Compound	Symmetry	Case	Method	Remark	Result
As3La6SSe2	C2/m	-	r²SCAN+rVV10	-	R(450 nm) 28 %; R(550 nm) 26 %; R(633 nm) 17 %; R(650 nm) 15 %
TiNi4Pt	F-43m	-	r2SCAN meta-GGA	-	formation energy from the elements -0.40 eV atom⁻¹
In3N7Sc4	I4/mmm	at 6 GPa	DFT-LDA	-	effective mass of electrons 0.28 m_0
As3Sn4	R-3m	-	BLYP	-	formation energy from the elements 0.03 eV atom⁻¹
Rb3Te	Pnma	wavelength: 555, thickness: 200	r²SCAN, from the optical spectrum	-	Drude plasma frequency 1.30 eV
Ba2Bi2Mg	Cmc21	(010) facet, top layer Ba, then Bi	r²SCAN+rVV10	-	shift of the outer Ba atoms toward the vacuum, relative to the slab midplane -0.29 angstrom
Br4In2NaTl	P2/m	-	r²SCAN+rVV10	-	effective hole mass along a direction tilted 14° from the normal to the b–c plane 0.30 m_0; b-axis hole mass mh,b 0.35 m_0; mh at 14° to [001] 0.36 m_0
Ba4Hf3S10	I4/mmm	(001) facet, top layer S, then Ba, from the bulk band edges	HSE06 hybrid DFT	-	CBM depth below vacuum 3.28 eV
B2H8Sr	Pbcn	-	HSE06 hybrid DFT	-	ion-clamped dielectric constant 2.56; index of refraction (n) 1.60; birefringence 0.041; R (below Eg) 0.053; high-frequency polarizability α∞ 9.11 Å³ per formula unit
N2NaTa	I-42d	-	HSE12s	-	average volume per atom 15.6 A^3/atom
CoLa3Ru	P21/m	-	r2SCAN meta-GGA	-	C46 0.3 GPa
CsF6KRh	P312	-	r²SCAN + spin-orbit coupling	-	magnetocrystalline anisotropy energy per unit volume -4.42 MJ/m³; E_MCA -5.5 meV per magnetic atom; total spin magnetisation (μ₀M_spin) 0.06 T
Mg2TiTa2N6	C2/m	holes	HSE06 + spin-orbit coupling	-	S (900 K, doping 1e+18 cm⁻³) 699 μV K⁻¹; S (900 K, doping 1e+19 cm⁻³) 501 μV K⁻¹; S (900 K, doping 1e+20 cm⁻³) 312 μV K⁻¹; S (900 K, doping 1e+21 cm⁻³) 153 μV K⁻¹
WO3 (001) [P4/nmm]/NaI (100) [Fm-3m] junction	-	-	r²SCAN+rVV10	-	ideal work of separation (W_sep) 0.19 J/m2; shortest interatomic distance across the interface 2.40 angstrom; interface dipole potential 0.76 eV
CsMo2O8Rh	P-3m1	-	r2SCAN meta-GGA	-	ΔE(VB1–VB2) 0.13 eV
AuNi2Ta	I-4m2	-	r2SCAN meta-GGA	-	electronic density of states N(EF) with SO coupling 0.71 per eV per atom
CoNiPd4	P4/nmm	-	EAM (force field)	-	average volume per atom 13.7 A^3/atom
beta-N4Si3	P63/m	C_Si defect	HSE06 hybrid DFT	C_Si(-4) can rearrange into a lower defect; some electrons of C_Si(-4) may be the host's own; C_Si(-4) may not be converged	E(2-/4-) - E_VBM 5.40 eV; E_CBM - E(2-/4-) 0.38 eV
grossular garnet Al2Ca3O12Si3	-	V_O defect	r²SCAN with HSE06 band edges	-	emission bandwidth at 300 K for hole capture by a center of charge 0 0.80 eV
Fe2Pd3Cu3	Immm	-	r2SCAN meta-GGA	metallic, and in good metals electrons carry most of the heat	bulk-to-shear modulus ratio 3.33; speed of longitudinal sound waves 4.91 km/s; transverse speed of sound 2.27 km/s; vm 2.56 km/s; Debye characteristic temperature 324 K; κL,min 0.95 W/(m·K)
Ag6InMg2	P42/mnm	-	r2SCAN meta-GGA	-	average volume per atom 18.0 A^3/atom
Tutton salt K2Mg(SeO4)2·6H2O	-	-	r2SCAN meta-GGA	-	bulk-to-shear modulus ratio 2.33; speed of longitudinal sound waves 4.09 km/s; transverse speed of sound 2.14 km/s; vm 2.39 km/s; Debye characteristic temperature 319 K; κL,min 0.94 W/(m·K)
Ge5Nb19	P-3	(10-10) facet	r2SCAN meta-GGA	-	work function 3.88 eV
F12K6Pt	R-3	-	r2SCAN meta-GGA	-	K-site Vzz -1.98 ×10²¹ V/m²; asymmetry parameter of the electric field gradient at K 0.69; absolute value of eQV_zz/h at the potassium nucleus 2.88 MHz; highest zero-field quadrupole resonance frequency of the K nuclei 1.55 MHz
AuBaTe3Y	Pnma	-	r²SCAN+rVV10	-	Ba-site Vzz -1.37 ×10²¹ V/m²; asymmetry parameter of the electric field gradient at Ba 0.92; absolute value of eQV_zz/h at the barium nucleus 7.81 MHz; highest zero-field quadrupole resonance frequency of the Ba nuclei 4.42 MHz; Y-site Vzz 1.92 ×10²¹ V/m²; asymmetry parameter of the electric field gradient at Y 0.69
CoO4V	Cmcm	at 600 K	r²SCAN+U	-	wavenumber below which modes carry 50% of the heat in a polycrystal with 100 nm grains 126 cm^-1; wavenumber below which modes carry 90% of the heat in a polycrystal with 100 nm grains 314 cm^-1
IrPSb	P21/c	-	HSE06 + spin-orbit coupling	-	intrinsic carrier concentration ni at T = 900 K 4.9e+16 cm⁻³
monoclinic Ga2O3	-	Be_Ga–V_Ga complex	r2SCAN meta-GGA	Be_Ga–v_Ga(-4) may not be converged; Be_Ga–v_Ga can rearrange into a lower defect	E(3-/4-) - E_VBM 1.72 eV
lautite (AsCuS)	-	(110) facet, 5.3 Å film	r2SCAN meta-GGA	-	calculated lowest direct band-gap energy E_dir 0.693 eV
Cs4SrCd3F12	Im-3m	-	r2SCAN meta-GGA	-	average volume per atom 18.8 A^3/atom
Ti2AlN	P63/mmc	-	r2SCAN meta-GGA	-	ħω_p (intraband, unscreened) 3.94 eV; lowest principal unscreened plasma frequency 3.43 eV; lowest plasmon frequency 15.35 eV; solar absorptivity of the opaque material 47 %; luminous transmittance of a 10 nm thick film 25 %; energy width ΔE of the hyperbolic window 0.00 eV
MgSc2GeO6	R3	-	r²SCAN+D3(BJ)-ATM	doubtful	directional harmonic mean hole mass ⟨1/mh*⟩⁻¹ 2.345 m_0